Simulation summary

With r2SCAN with spin–orbit coupling, we obtain for α-ZnP2 (P43212) a undoped Seebeck coefficient with scattering by density of states (900 K) of -350 μV/K.